Simulation summary

crystal  space group  case  functional  result
PdPt6Ti  P4/mmm  -1% biaxial strain in the (001) plane  HSE06  lowest Γ-point phonon frequency excluding acoustic modes (imaginary reported as negative) 86.15 cm^-1
ordered CdSe0.2Te0.8  I-4  -  r²SCAN  lowest Γ-point phonon frequency excluding acoustic modes (imaginary reported as negative) 41.34 cm^-1; orientation-averaged phonon thermal conductivity at room temperature 4.921 W m⁻¹ K⁻¹; κph(300 K) perpendicular to the c axis 5.021 W m⁻¹ K⁻¹; κl,avg (300 K, no isotope scattering) 4.971 W m⁻¹ K⁻¹
ordered Mg0.25Hg0.125Zn0.625Se  P3m1  +1.5% uniaxial strain along [11-20]  SevenNet-0 (machine-learned potential)  lowest Γ-point phonon frequency excluding acoustic modes (imaginary reported as negative) 14.47 cm^-1
As3CdCsZn3  Pmm2  -  PBEsol  lowest Γ-point phonon frequency excluding acoustic modes (imaginary reported as negative) -48.83 cm^-1
CoIn2NiSb2  R3m  +0.5% biaxial strain in the (10-10) plane  PBEsol  lowest Γ-point phonon frequency excluding acoustic modes (imaginary reported as negative) 75.43 cm^-1
ordered Zn0.25Cd0.75Te  P3m1  -  r²SCAN  lowest Γ-point phonon frequency excluding acoustic modes (imaginary reported as negative) 24.62 cm^-1
CdCl6NaSc  P3  -  PBEsol  lowest Γ-point phonon frequency excluding acoustic modes (imaginary reported as negative) 28.37 cm^-1; mean high-frequency relative permittivity 4.237; directionally averaged long-wavelength refractive index 2.058; signed birefringence (nε − nω) 0.132
CaHgNi4  F-43m  -  PBEsol  lowest Γ-point phonon frequency excluding acoustic modes (imaginary reported as negative) 101.2 cm^-1
ordered In0.25Ga0.75Sb0.5As0.5  Amm2  -  HSE06  lowest Γ-point phonon frequency excluding acoustic modes (imaginary reported as negative) 40.09 cm^-1
ordered Mg0.2Cd0.2Zn0.6O  Imm2  -  SevenNet-l3i5 (machine-learned potential)  lowest Γ-point phonon frequency excluding acoustic modes (imaginary reported as negative) 62.05 cm^-1
In4GaP3Sb2  Imm2  -  r²SCAN  lowest Γ-point phonon frequency excluding acoustic modes (imaginary reported as negative) 33.68 cm^-1; orientation-averaged phonon thermal conductivity at room temperature 10.65 W m⁻¹ K⁻¹; κl,avg (300 K, no isotope scattering) 10.72 W m⁻¹ K⁻¹
Al8NiPt3  Pm-3m  -  MACE-MPA-0 (machine-learned potential)  lowest Γ-point phonon frequency excluding acoustic modes (imaginary reported as negative) 97.29 cm^-1
PbTe  P63/mmc  +2.4% biaxial strain in the (11-20) plane, other dimensions held  PBEsol  lowest Γ-point phonon frequency excluding acoustic modes (imaginary reported as negative) -35.74 cm^-1
ordered Ga0.8Al0.2P0.8Sb0.2  Imm2  -1% biaxial strain in the (001) plane  PBEsol  lowest Γ-point phonon frequency excluding acoustic modes (imaginary reported as negative) 57.09 cm^-1
In3GaP3Sb  R3m  +1.5% uniaxial strain along [1-100]  PET-OMat-S (machine-learned potential)  lowest Γ-point phonon frequency excluding acoustic modes (imaginary reported as negative) 37.91 cm^-1
Mg4LaY  F-43m  -4.5% biaxial strain in the (110) plane  r²SCAN  lowest Γ-point phonon frequency excluding acoustic modes (imaginary reported as negative) 71.98 cm^-1
pseudocubic P4Si3  P-43m  -  MACE-MPA-0+D3(BJ) (machine-learned potential)  lowest Γ-point phonon frequency excluding acoustic modes (imaginary reported as negative) 115.6 cm^-1
BaLaPd2P2  P-3m1  -  PBEsol  lowest Γ-point phonon frequency excluding acoustic modes (imaginary reported as negative) 69.00 cm^-1
Mg3NBi  Pm-3m  -  PET-MAD-S 1.6 (machine-learned potential)  lowest Γ-point phonon frequency excluding acoustic modes (imaginary reported as negative) 141.9 cm^-1; orientation-averaged phonon thermal conductivity at room temperature 5.995 W m⁻¹ K⁻¹; κl,avg (300 K, no isotope scattering) 6.104 W m⁻¹ K⁻¹
MgHg5Se4Te2  P3m1  -1% biaxial strain in the (0001) plane  PET-MAD-S 1.6 (machine-learned potential)  lowest Γ-point phonon frequency excluding acoustic modes (imaginary reported as negative) 15.74 cm^-1
Ag2BaMgZn  Imm2  -  PBEsol  lowest Γ-point phonon frequency excluding acoustic modes (imaginary reported as negative) 74.59 cm^-1; electron-phonon coupling constant λ 0.331; mean free path le of conduction electrons at room temperature 9.475 nm
NbNi2TiZn2  P-3m1  -1% uniaxial strain along [1-100]  PET-OMat-S (machine-learned potential)  lowest Γ-point phonon frequency excluding acoustic modes (imaginary reported as negative) 89.99 cm^-1
GeHf2N4  I-42d  +2.4% uniaxial strain along [001], other dimensions held  PBEsol  lowest Γ-point phonon frequency excluding acoustic modes (imaginary reported as negative) 71.97 cm^-1; mean high-frequency relative permittivity 7.666; directionally averaged long-wavelength refractive index 2.769; signed birefringence (nε − nω) 0.132
Au2Se4SnSr  I222  -  PBEsol  lowest Γ-point phonon frequency excluding acoustic modes (imaginary reported as negative) 21.83 cm^-1